UPdSn (P6₃/mmc), (10-10)-oriented surface, PdSn termination above 2 U by r2SCAN -> work function 4.6 eV
Ca₃SnH₂ (Cmcm), electrons by HSE06 + spin-orbit coupling -> maximum PF/τ at 300 K 3.2 ×10¹⁰ W/(m K² s), maximum PF/τ at 600 K 8.4 ×10¹⁰ W/(m K² s), maximum PF/τ at 900 K 15 ×10¹⁰ W/(m K² s)
rhombohedral double perovskite Ba₂BiTaO₆, Cr_Bi center, substitution level 1/4 by r2SCAN+rVV10 (remark: doubtful: it includes the strain energy of another functional's geometry) -> ΔE_sub -2.3 eV
SbN2F5 (Immm) by r2SCAN (remark: doubtful: it includes the strain energy of another functional's geometry) -> E_f -1.8 eV per atom
YSi₂ (P6/mmm) by r2SCAN -> average linear coefficient of thermal expansion (CTE) at 100 K 16.0 ppm/°C, average linear coefficient of thermal expansion (CTE) at 200 K 21.0 ppm/°C, average linear coefficient of thermal expansion (CTE) at 300 K 22.0 ppm/°C, average linear coefficient of thermal expansion (CTE) at 400 K 23.0 ppm/°C, average linear coefficient of thermal expansion (CTE) at 500 K 23.0 ppm/°C, average linear coefficient of thermal expansion (CTE) at 700 K 23.0 ppm/°C [expt.: YSi2 (phase not stated): linear thermal expansion coefficient = 7.8 10⁻⁶/K]
CuCl (Pa-3) by r2SCAN -> magnitude of the Cl quadrupole coupling constant 14.4 MHz, max. NQR freq. (Cl) 7.19 MHz
BaRuO4Br (C2/m) by r2SCAN -> E_hull 95 meV/atom, cohesion energy 4.53 eV per atom, crystal density 3.84 g/cm³
Mg₂SnZn₂Te₅ (I-4m2) by revTPSS (remark: doubtful: it includes the strain energy of another functional's geometry) -> E_f -0.5 eV per atom
ZnAl10O16 (R3m), Zn on Al's site, site 3a at 0 0 0.62 by r2SCAN with HSE06 band edges (remark: further charges may be stable) -> ZPL energy for electron capture by the 0 charge state 5.11 eV, lattice reorganization energy λ (e⁻ capture, initial q = 0) 1.36 eV, average phonon energy for electron capture in charge state 0 76 meV, lower-bound Huang-Rhys factor for capture of an electron by the defect with charge 0 17.9, classical energy barrier to non-radiative electron capture by the defect in charge state 0 2.60 eV, PL band maximum ħω_max for radiative capture of a CBM electron in charge state 0 3.76 eV
LiDyO₂ (P2₁/c) by r2SCAN -> Pugh's ratio B/G 2.29, longitudinal sound velocity 5.33 km/s, shear-wave speed cs 2.80 km/s, average sound velocity 3.13 km/s, Debye temperature θD 397 K, glass limit of κ_lat 1.1 W/(m K)
SrNi₂Ga₂ (Fddd), (001)-oriented surface, 9.4 Å thick by PBEsol -> DOS within ~0.2 eV of EF 0.660 states/eV per atom
Sr₃Ag₄Sn₄ (Immm) by r2SCAN -> absorption cross section per unit volume of a small sphere in water from 400 to 700 nm 28 μm²/μm³, absorption cross section per unit volume of a small sphere in water from 700 to 1350 nm 6.6 μm²/μm³
Y₄Hf₃Zr₃O₁₈ (Cm), at a pressure of 5 GPa by PBEsol -> average volume per atom 14 Å³/atom
Ru(0001) on Y2Si2O7(111) (thortveitite structure) by r2SCAN+rVV10 (remark: this method failed a lab check: a work of adhesion's change between two substrates) -> work of separation 1.05 J/m2, work of adhesion (capped at twice the metal surface energy) 1.05 J/m2, contact angle (CA) 133 degrees
SbTeAt (C2/m) by r2SCAN+rVV10 -> electron DOS mass mde 0.44 m0, electron effective density of states (Nc) at 300 K 7.3e+18 cm^-3, energy separation to the next conduction band 0.84 eV, mh* 0.58 m0, valence band DOS mass 1.9 m0, effective DOS Nv (T = 300 K) 6.4e+19 cm^-3
Co(0001) deposited on ZrC(001) by r2SCAN+rVV10 -> work of separation 2.88 J/m2, work of adhesion (capped at twice the metal surface energy) 2.88 J/m2, contact angle (CA) 83 degrees, vertical distance across the interface 1.82 Å
Ca₂In₅Sn₅ (P-1) by r2SCAN -> 450 nm reflectance 74 %, 550 nm reflectance 76 %, 633 nm reflectance 76 %, 650 nm reflectance 76 %
NbPd₄Au (C2/m) by r2SCAN -> CIE 1976 lightness 81, a* 2, CIELAB b* -3, chroma (C*ab) 4
TiW2CrCo8 (P3m1) by MACE-MPA-0 (machine-learned potential) -> single-crystal elastic constant C44 73.93 GPa, Hill-averaged Poisson ratio 0.311, longitudinal sound velocity vl (polycrystalline) 5.367 km/s, aggregate shear-wave velocity VS 2.812 km/s, Debye temperature derived from elastic moduli 408.5 K
Zn₀.₄₃₇₅Cd₀.₅Mg₀.₀₆₂₅S₀.₁₂₅Te₀.₈₇₅/Hg₀.₂₅Cd₀.₆₂₅Mg₀.₁₂₅Se₀.₆₂₅Te₀.₃₇₅ interface grown on GaSb(110) by HSE06 + spin-orbit coupling -> conduction band offset Ec(second layer) − Ec(first layer) -0.677 eV, valence band offset Ev(first layer) − Ev(second layer) 0.173 eV, calculated energy gap of the first layer 1.393 eV, calculated energy gap of the second layer 0.889 eV
K₃AgCu₂Cl₈ (C2/m) by r2SCAN+U+rVV10 -> largest magnetic moment from the spin density integrated over an atomic sphere 0.46 μB
K₂TiO₃ (Cmcm), Ta_Ti center by r2SCAN with HSE06 band edges (remark: further charges may be stable) -> ZPL for capture of a valence-band hole (initial charge state 0) 3.78 eV, lattice reorganization energy λ (h⁺ capture, initial q = 0) 1.01 eV, avg. phonon energy (h⁺ capture at q = 0) 73 meV, lower bound on the Huang–Rhys factor S for hole capture in charge state 0 13.7, classical activation energy for non-radiative capture of a hole by the defect with charge 0 1.91 eV, PL peak position for radiative hole capture by the 0 charge state 2.77 eV
Rb₂SnTe₃ (P-1) by r2SCAN+rVV10 shifted to the HSE06 gap -> refractive index extrapolated to infinite wavelength 2.37, ε_inf 5.63, n at 589 nm 3.15, long-wavelength birefringence 0.159, Δn(589 nm) 0.922, photon energy hν at the 1 per micron onset of direct absorption 2.06 eV
Zr₀.₆₁Ta₀.₃₃Nb₀.₀₆O₂.₁₉₅ glass by r2SCAN+rVV10 (remark: a learned potential made the glass) -> Cahill-Watson-Pohl minimum thermal conductivity at T = 300 K 0.93 W/(m K), Cahill–Pohl κ_min(T → ∞) 1.0 W/(m K), longitudinal sound velocity 4.93 km/s, shear sound velocity 2.65 km/s